Calculated properties

r2SCAN run on discandium carbide (Sc2C) (space group P-3m1, No. 164) (remark: without LO-TO splitting) finished: highest phonon wavenumber at q = 0 (without LO–TO splitting) = 442 cm^-1